First-principles data

SrFe$_{5}$Ni$_{4}$Si$_{4}$ [#140]; r2SCAN; largest site-resolved magnetic moment 2.59 Bohr magnetons; magnetic polarization J 0.00 T; magnitude of the spin polarisation P at the Fermi energy 0.00 %; energy by which FM order is favored over the best competing order -14 meV per magnetic atom
RuO$_{2}$ [#136]; r2SCAN; largest site-resolved magnetic moment 0.75 Bohr magnetons; magnetic polarization J 0.00 T; magnitude of the spin polarisation P at the Fermi energy 0.00 %; energy by which FM order is favored over the best competing order -30 meV per magnetic atom